| crystal | space group | case | method | remark | result |
|---|---|---|---|---|---|
| Ba2AlTaO6 | Fm-3m | at 300 K | DFT (r2SCAN) | - | frequency below which phonons contribute 50% of κL 73 cm^-1; frequency below which phonons contribute 90% of κL 299 cm^-1 |
| orthorhombic Zr3Rh2PdIn2Al | Amm2 | - | DFT (r2SCAN) | - | imaginary part of the interband dielectric function at 0.5 eV 30; imaginary part of the interband dielectric function at 0.75 eV 23; imaginary part of the interband dielectric function at 1 eV 32; imaginary part of the interband dielectric function at 1.25 eV 30; imaginary part of the interband dielectric function at 1.5 eV 25; imaginary part of the interband dielectric function at 2 eV 25 |
| AgNiSbS3 | P212121 | Ni vacancy | hybrid DFT (HSE06) | further charges may be stable | transition level (2+/0) below Ec 1.52 eV; transition level (0/2-) above Ev 0.75 eV; transition level (0/2-) below Ec 0.97 eV |
| cubic LuCu6O8 | Pm-3 | - | r2SCAN+U | - | crystallographic density Dx 6.96 g/cm³; energy relative to the most stable decomposition products 132 meV atom⁻¹; total density of states (TDOS) at EF 0.17 per eV per atom |
| orthorhombic CaPdO3 | Pnma | - | DFT (r2SCAN) | - | average net Bader charge per Ca atom 1.60 e; average net Bader charge per Pd atom 1.47 e; average net Bader charge per O atom -1.02 e |
| ZrB12 deposited on ZnO(0001) | - | - | r2SCAN with HSE06 band edges | this method failed its lab check | electron barrier height -0.95 eV; hole barrier height 3.45 eV |
| tetragonal Pd6NiAu | P4/mmm | FM | mBEEF | doubtful | magnetic moment 0.38 μB per atom |
| rhombohedral La2PdAl | R3m | - | DFT (r2SCAN) | - | bare Drude plasma energy 3.68 eV; minimum unscreened ħω_p over polarizations 3.31 eV; lowest plasmon energy 10.87 eV; plasmonic FOM (−Re ε/Im ε) at 633 nm 0.24; solar absorptance αs (opaque) 40 %; luminous transmittance T_lum for a 10 nm thin film 25 % |
| monoclinic NiV2O6 (nickel metavanadate) | P2/m | - | r2SCAN+U | - | calculated lowest direct bandgap 2.27 eV |
| Cd2Hg2Mg5ZnSe10 | Pm | - | DFT (PBEsol) | - | formation enthalpy -0.81 eV/atom |
| monoclinic Ge5Te4Se | C2/m | - | r2SCAN with spin–orbit coupling | The undoped crystal's own electrons and holes change the coefficient by 10 μV/K or more up to 10¹⁸ per cm³ at 300 K, up to 10¹⁹ at 600 K and up to 10²⁰ at 900 K, and the second set's often at heavier doping and lower temperature too. Those values hang on the gap, and on giving electrons and holes the same relaxation time. r2SCAN usually makes a gap too narrow. HSE06 gives these bands a gap of 0.28 eV | undoped σ/τ along the least conducting axis at 300 K 0.57 ×10¹⁸ per Ω m s; undoped σ/τ along the least conducting axis at 600 K 3.8 ×10¹⁸ per Ω m s; undoped σ/τ along the least conducting axis at 900 K 10 ×10¹⁸ per Ω m s |
| orthorhombic Nb6PdAu | Cmmm | - | DFT (r2SCAN) | - | bare Drude plasma energy 4.80 eV; lowest plasmon energy 13.13 eV; plasmonic FOM (−Re ε/Im ε) at 633 nm 0.58; solar absorptance αs (opaque) 31 %; luminous transmittance T_lum for a 10 nm thin film 16 %; bandwidth of hyperbolic dispersion 0.00 eV |
| tetragonal AgAu4Zn15 | P4/mmm | - | DFT (r2SCAN) | - | minimum Zn–Zn interatomic distance 2.73 Å; first-neighbor distance r(Au–Zn) 2.74 Å; first-neighbor distance r(Ag–Zn) 2.76 Å |
| monoclinic GeOSe | P21/c | positive charge carriers (holes) | r2SCAN with spin–orbit coupling | - | maximum power factor divided by relaxation time at 300 K 6.4 ×10¹⁰ W/(m K² s); maximum power factor divided by relaxation time at 600 K 11 ×10¹⁰ W/(m K² s); maximum power factor divided by relaxation time at 900 K 14 ×10¹⁰ W/(m K² s) |
| hexagonal SrLaZn4 | P6/mmm | - | DFT (r2SCAN) | - | ratio of absorption cross-section to particle volume for a small sphere suspended in water at wavelengths of 400 to 700 nm 26 μm²/μm³; ratio of absorption cross-section to particle volume for a small sphere suspended in water at wavelengths of 700 to 1350 nm 6.8 μm²/μm³ |
| Sr2CaPt4In3 | P-4m2 | - | DFT (r2SCAN) | - | Re εr at 633 nm wavelength -5.9; Im(ε) at 633 nm 12 |
| monoclinic Sc3NiGa3 | C2/m | - | DFT (r2SCAN) | - | plasma frequency 2.82 eV; square root of the mean-square Fermi velocity 3.36 ×10⁵ m/s; interconnect figure of merit ρλ 22.6 ×10⁻¹⁶ Ω m²; smallest principal plasma frequency 1.76 eV; ħω_p (max) 3.93 eV; resistivity × MFP along the best axis 12.1 ×10⁻¹⁶ Ω m² |
| triclinic CaIn2PbI3Br3 | P1 | - | DD-r2SCANH | - | calculated band-gap energy 4.20 eV |
| monoclinic MoReS4 | Pm | two-dimensional (2D) nanosheet, number of layers: 1 | r2SCAN+D3(BJ) | - | cleavage energy 0.45 J m⁻² |
| monoclinic CsNaCoBr4 | P21/m | - | hybrid DFT (HSE06) | - | calculated lowest direct bandgap 4.20 eV |
| cubic CrAsTe | P213 | - | DFT (r2SCAN) | - | T_Curie 464 K; magnetic ordering temperature in the mean-field approximation 596 K; paramagnetic Curie temperature θp 596 K; magnon energy bandwidth 147 meV; magnon stiffness 354 meV Å²; exchange stiffness constant 6.5 pJ/m |
| Sr2MnTe2F2 | P-4m2 | - | DFT (r2SCAN) | - | shear modulus 24.4 GPa; elastic modulus 62.6 GPa; Poisson's ratio σ 0.28; crystallographic density Dx 5.05 g/cm³; bulk modulus B 47.1 GPa; elastic anisotropy index Aᵁ 0.43 |
| triclinic Mg2FeTeO6 | P1 | temp. 300 K | r2SCAN+U | - | wavenumber below which modes carry 50% of the heat in a polycrystal with 100 nm grains 96 cm^-1; wavenumber below which modes carry 90% of the heat in a polycrystal with 100 nm grains 196 cm^-1 |
| ZnO (zinc oxide) | - | fluorine interstitial migration, q = -1 | hybrid DFT (HSE06) | - | migration barrier within the (0 0 1) plane 0.77 eV |